DFT results

Within DFT (r2SCAN), Ca<sub>2</sub>Ir<sub>3</sub>AgSn<sub>4</sub> in P-4m2 is found to have an interband contribution to ε<sub>2</sub> at 3 eV of 7.4 and an interband contribution to ε<sub>2</sub> at 5 eV of 6.5.
Within DFT (r2SCAN), MnRh4Ir in Cmmm is found to have an interband contribution to ε<sub>2</sub> at 0.5 eV of 181, an interband contribution to ε<sub>2</sub> at 0.75 eV of 113, an interband contribution to ε<sub>2</sub> at 1 eV of 83, an interband contribution to ε<sub>2</sub> at 1.25 eV of 65, an interband contribution to ε<sub>2</sub> at 1.5 eV of 54 and an interband contribution to ε<sub>2</sub> at 2 eV of 37.
Within DFT (r2SCAN), Au6AlBi in P4/mmm is found to have an interband contribution to ε<sub>2</sub> at 3 eV of 10 and an interband contribution to ε<sub>2</sub> at 5 eV of 4.9.
AgZn<sub>3</sub>Ga<sub>12</sub> in C2/m was studied in DFT (r2SCAN), where its interband contribution to ε<sub>2</sub> at 0.5 eV equals 225, its interband contribution to ε<sub>2</sub> at 0.75 eV equals 114, its interband contribution to ε<sub>2</sub> at 1 eV equals 68, its interband contribution to ε<sub>2</sub> at 1.25 eV equals 45, its interband contribution to ε<sub>2</sub> at 1.5 eV equals 33 and its interband contribution to ε<sub>2</sub> at 2 eV equals 21.
MgNiSi2 in Cmcm was studied in DFT (r2SCAN), where its interband contribution to ε<sub>2</sub> at 0.5 eV equals 18, its interband contribution to ε<sub>2</sub> at 0.75 eV equals 18, its interband contribution to ε<sub>2</sub> at 1 eV equals 21, its interband contribution to ε<sub>2</sub> at 1.25 eV equals 32, its interband contribution to ε<sub>2</sub> at 1.5 eV equals 35 and its interband contribution to ε<sub>2</sub> at 2 eV equals 32.
Within DFT (r2SCAN), YNi2Al2 in P4/nmm is found to have an interband contribution to ε<sub>2</sub> at 0.5 eV of 81, an interband contribution to ε<sub>2</sub> at 0.75 eV of 38, an interband contribution to ε<sub>2</sub> at 1 eV of 24, an interband contribution to ε<sub>2</sub> at 1.25 eV of 18, an interband contribution to ε<sub>2</sub> at 1.5 eV of 14 and an interband contribution to ε<sub>2</sub> at 2 eV of 14.
Within DFT (r2SCAN), Y<sub>2</sub>PtCu<sub>3</sub>Ge<sub>4</sub> in P-4m2 is found to have an interband contribution to ε<sub>2</sub> at 3 eV of 12 and an interband contribution to ε<sub>2</sub> at 5 eV of 8.9.
Ti2Nb8Rh in C2/m was studied in DFT (r2SCAN), where its interband contribution to ε<sub>2</sub> at 3 eV equals 18 and its interband contribution to ε<sub>2</sub> at 5 eV equals 15.
ZrAu<sub>6</sub>In in C2/m was studied in DFT (r2SCAN), where its interband contribution to ε<sub>2</sub> at 0.5 eV equals 43, its interband contribution to ε<sub>2</sub> at 0.75 eV equals 50, its interband contribution to ε<sub>2</sub> at 1 eV equals 48, its interband contribution to ε<sub>2</sub> at 1.25 eV equals 51, its interband contribution to ε<sub>2</sub> at 1.5 eV equals 45 and its interband contribution to ε<sub>2</sub> at 2 eV equals 25.
La<sub>2</sub>Au<sub>3</sub>Ga<sub>4</sub>Sn in P-4m2 was studied in DFT (r2SCAN), where its interband contribution to ε<sub>2</sub> at 0.5 eV equals 61, its interband contribution to ε<sub>2</sub> at 0.75 eV equals 32, its interband contribution to ε<sub>2</sub> at 1 eV equals 24, its interband contribution to ε<sub>2</sub> at 1.25 eV equals 25, its interband contribution to ε<sub>2</sub> at 1.5 eV equals 23 and its interband contribution to ε<sub>2</sub> at 2 eV equals 22.
SrMg9In3 in C2/m was studied in DFT (r2SCAN), where its interband contribution to ε<sub>2</sub> at 3 eV equals 6.4 and its interband contribution to ε<sub>2</sub> at 5 eV equals 1.5.
Within DFT (r2SCAN), V5W4Ru in P4/mmm is found to have an interband contribution to ε<sub>2</sub> at 3 eV of 22 and an interband contribution to ε<sub>2</sub> at 5 eV of 19.
Ba<sub>2</sub>Mg<sub>3</sub>In<sub>5</sub> in P-4m2 was studied in DFT (r2SCAN), where its interband contribution to ε<sub>2</sub> at 0.5 eV equals 46, its interband contribution to ε<sub>2</sub> at 0.75 eV equals 29, its interband contribution to ε<sub>2</sub> at 1 eV equals 25, its interband contribution to ε<sub>2</sub> at 1.25 eV equals 23, its interband contribution to ε<sub>2</sub> at 1.5 eV equals 28 and its interband contribution to ε<sub>2</sub> at 2 eV equals 21.
Hf3Fe2Ir in P4/mmm was studied in DFT (r2SCAN), where its interband contribution to ε<sub>2</sub> at 0.5 eV equals 48, its interband contribution to ε<sub>2</sub> at 0.75 eV equals 31, its interband contribution to ε<sub>2</sub> at 1 eV equals 25, its interband contribution to ε<sub>2</sub> at 1.25 eV equals 21, its interband contribution to ε<sub>2</sub> at 1.5 eV equals 20 and its interband contribution to ε<sub>2</sub> at 2 eV equals 19.
Within DFT (r2SCAN), Zr<sub>2</sub>NiIr in Amm2 is found to have an interband contribution to ε<sub>2</sub> at 0.5 eV of 86, an interband contribution to ε<sub>2</sub> at 0.75 eV of 52, an interband contribution to ε<sub>2</sub> at 1 eV of 37, an interband contribution to ε<sub>2</sub> at 1.25 eV of 28, an interband contribution to ε<sub>2</sub> at 1.5 eV of 28 and an interband contribution to ε<sub>2</sub> at 2 eV of 21.
La2Ni4As3P in P-4m2 was studied in DFT (r2SCAN), where its interband contribution to ε<sub>2</sub> at 3 eV equals 11 and its interband contribution to ε<sub>2</sub> at 5 eV equals 8.5.